{"compound": "CdGa4As4Se", "space_group": "R3m", "system": "at 600 K", "method": "r2SCAN", "phonon thermal conductivity in the a direction inside one 100 nm grain [W/mK]": 4.6, "b-axis lattice thermal conductivity of a single 100 nm grain [W/mK]": 4.6, "c-axis κph within one 100 nm crystallite [W/mK]": 1.4}
{"compound": "SrSc2O4", "space_group": "Cmcm", "system": "at 600 K", "method": "r2SCAN", "phonon thermal conductivity in the a direction inside one 100 nm grain [W/mK]": 4.9, "b-axis lattice thermal conductivity of a single 100 nm grain [W/mK]": 2.7, "c-axis κph within one 100 nm crystallite [W/mK]": 3.0}
{"compound": "lead cadmium iodide (Pb2CdI6)", "space_group": "P-31m, No. 162", "system": "at a temperature of 300 K", "method": "r2SCAN+rVV10", "phonon thermal conductivity in the a direction inside one 100 nm grain [W/mK]": 0.64, "b-axis lattice thermal conductivity of a single 100 nm grain [W/mK]": 0.64, "c-axis κph within one 100 nm crystallite [W/mK]": 0.26}
{"compound": "DyBi2O4Br", "space_group": "P4/mmm", "system": "at 600 K", "method": "r2SCAN", "phonon thermal conductivity in the a direction inside one 100 nm grain [W/mK]": 3.8, "b-axis lattice thermal conductivity of a single 100 nm grain [W/mK]": 3.8, "c-axis κph within one 100 nm crystallite [W/mK]": 0.60}
{"compound": "magnesium tin nitride (MgSnN2)", "space_group": "I-42d, No. 122", "system": "at a temperature of 600 K", "method": "r2SCAN", "phonon thermal conductivity in the a direction inside one 100 nm grain [W/mK]": 10, "b-axis lattice thermal conductivity of a single 100 nm grain [W/mK]": 10, "c-axis κph within one 100 nm crystallite [W/mK]": 12}
{"compound": "Y2CS", "space_group": "R-3m", "system": "at 600 K", "method": "r2SCAN", "phonon thermal conductivity in the a direction inside one 100 nm grain [W/mK]": 5.1, "b-axis lattice thermal conductivity of a single 100 nm grain [W/mK]": 5.1, "c-axis κph within one 100 nm crystallite [W/mK]": 3.0}
{"compound": "barium indium gallium sulfide (Ba2InGaS5)", "space_group": "Cmc21, No. 36", "system": "at a temperature of 300 K", "method": "r2SCAN+rVV10", "phonon thermal conductivity in the a direction inside one 100 nm grain [W/mK]": 1.1, "b-axis lattice thermal conductivity of a single 100 nm grain [W/mK]": 0.45, "c-axis κph within one 100 nm crystallite [W/mK]": 0.63}
{"compound": "K2S7Sb4", "space_group": "C2/c, No. 15", "system": "at a temperature of 300 K", "method": "r2SCAN+rVV10", "phonon thermal conductivity in the a direction inside one 100 nm grain [W/mK]": 0.61, "b-axis lattice thermal conductivity of a single 100 nm grain [W/mK]": 0.49, "c-axis κph within one 100 nm crystallite [W/mK]": 0.68}
{"compound": "Hf2La2O5S2", "space_group": "I4/mmm, No. 139", "system": "at a temperature of 600 K", "method": "r2SCAN", "phonon thermal conductivity in the a direction inside one 100 nm grain [W/mK]": 4.4, "b-axis lattice thermal conductivity of a single 100 nm grain [W/mK]": 4.4, "c-axis κph within one 100 nm crystallite [W/mK]": 1.5}
{"compound": "magnesium scandium chromium selenide (Mg2ScCr3Se8)", "space_group": "R-3m, No. 166", "system": "at a temperature of 300 K", "method": "r2SCAN", "phonon thermal conductivity in the a direction inside one 100 nm grain [W/mK]": 4.2, "b-axis lattice thermal conductivity of a single 100 nm grain [W/mK]": 4.2, "c-axis κph within one 100 nm crystallite [W/mK]": 4.5}
{"compound": "Cu6GeMoS8", "space_group": "P63mc, No. 186", "system": "at a temperature of 300 K", "method": "r2SCAN", "phonon thermal conductivity in the a direction inside one 100 nm grain [W/mK]": 2.7, "b-axis lattice thermal conductivity of a single 100 nm grain [W/mK]": 2.7, "c-axis κph within one 100 nm crystallite [W/mK]": 2.2}
{"compound": "silver nickel fluoride (AgNiF6)", "space_group": "P21/c, No. 14", "system": "at a temperature of 300 K", "method": "r2SCAN+U", "phonon thermal conductivity in the a direction inside one 100 nm grain [W/mK]": 5.3, "b-axis lattice thermal conductivity of a single 100 nm grain [W/mK]": 5.9, "c-axis κph within one 100 nm crystallite [W/mK]": 5.1}
{"compound": "GaS3Te", "space_group": "P21/c, No. 14", "system": "at a temperature of 300 K", "method": "r2SCAN+rVV10", "phonon thermal conductivity in the a direction inside one 100 nm grain [W/mK]": 0.54, "b-axis lattice thermal conductivity of a single 100 nm grain [W/mK]": 0.80, "c-axis κph within one 100 nm crystallite [W/mK]": 1.0}
{"compound": "yttrium silver gold oxide (Y2AgAuO4)", "space_group": "P-6m2, No. 187", "system": "at a temperature of 600 K", "method": "r2SCAN", "phonon thermal conductivity in the a direction inside one 100 nm grain [W/mK]": 3.8, "b-axis lattice thermal conductivity of a single 100 nm grain [W/mK]": 3.8, "c-axis κph within one 100 nm crystallite [W/mK]": 4.6}
{"compound": "HO2Rh", "space_group": "Pmn21, No. 31", "system": "at a temperature of 300 K", "method": "r2SCAN", "phonon thermal conductivity in the a direction inside one 100 nm grain [W/mK]": 63, "b-axis lattice thermal conductivity of a single 100 nm grain [W/mK]": 34, "c-axis κph within one 100 nm crystallite [W/mK]": 32}
{"compound": "BeGe2N4Zn", "space_group": "I-4, No. 82", "system": "at a temperature of 300 K", "method": "r2SCAN", "phonon thermal conductivity in the a direction inside one 100 nm grain [W/mK]": 18, "b-axis lattice thermal conductivity of a single 100 nm grain [W/mK]": 18, "c-axis κph within one 100 nm crystallite [W/mK]": 18}
{"compound": "MoO2Te", "space_group": "P-1, No. 2", "system": "at a temperature of 600 K", "method": "r2SCAN+U", "remark": "metallic, and in good metals electrons carry most of the heat; the lattice part leaves out scattering by electrons, so may be too high", "phonon thermal conductivity in the a direction inside one 100 nm grain [W/mK]": 3.1, "b-axis lattice thermal conductivity of a single 100 nm grain [W/mK]": 3.2, "c-axis κph within one 100 nm crystallite [W/mK]": 2.4}
{"compound": "zinc gallium aluminum telluride (ZnGaAlTe4)", "space_group": "I-4, No. 82", "system": "at a temperature of 300 K", "method": "r2SCAN+rVV10", "phonon thermal conductivity in the a direction inside one 100 nm grain [W/mK]": 3.2, "b-axis lattice thermal conductivity of a single 100 nm grain [W/mK]": 3.2, "c-axis κph within one 100 nm crystallite [W/mK]": 3.3}
{"compound": "O4RuSb", "space_group": "I41md, No. 109", "system": "at a temperature of 300 K", "method": "r2SCAN", "phonon thermal conductivity in the a direction inside one 100 nm grain [W/mK]": 17, "b-axis lattice thermal conductivity of a single 100 nm grain [W/mK]": 17, "c-axis κph within one 100 nm crystallite [W/mK]": 24}
{"compound": "Zr3Ni4Bi4", "space_group": "I-42m", "system": "at 600 K", "method": "r2SCAN", "phonon thermal conductivity in the a direction inside one 100 nm grain [W/mK]": 2.1, "b-axis lattice thermal conductivity of a single 100 nm grain [W/mK]": 2.1, "c-axis κph within one 100 nm crystallite [W/mK]": 2.0}
{"compound": "chromium titanium sulfide (CrTi2S6)", "space_group": "C2/m, No. 12", "system": "at a temperature of 300 K", "method": "r2SCAN+rVV10", "remark": "metallic, and in good metals electrons carry most of the heat; the lattice part leaves out scattering by electrons, so may be too high", "phonon thermal conductivity in the a direction inside one 100 nm grain [W/mK]": 3.8, "b-axis lattice thermal conductivity of a single 100 nm grain [W/mK]": 9.5, "c-axis κph within one 100 nm crystallite [W/mK]": 3.1}
{"compound": "potassium niobium oxide (KNb3O8)", "space_group": "Cmcm, No. 63", "system": "at a temperature of 300 K", "method": "r2SCAN", "phonon thermal conductivity in the a direction inside one 100 nm grain [W/mK]": 4.7, "b-axis lattice thermal conductivity of a single 100 nm grain [W/mK]": 0.73, "c-axis κph within one 100 nm crystallite [W/mK]": 1.8}
{"compound": "infinite-layer LaNiO2", "system": "at a temperature of 600 K", "method": "r2SCAN+U", "phonon thermal conductivity in the a direction inside one 100 nm grain [W/mK]": 3.2, "b-axis lattice thermal conductivity of a single 100 nm grain [W/mK]": 3.2, "c-axis κph within one 100 nm crystallite [W/mK]": 2.6}
{"compound": "LaAs2P3", "space_group": "P21/m", "system": "at 300 K", "method": "r2SCAN", "phonon thermal conductivity in the a direction inside one 100 nm grain [W/mK]": 1.1, "b-axis lattice thermal conductivity of a single 100 nm grain [W/mK]": 2.7, "c-axis κph within one 100 nm crystallite [W/mK]": 2.1}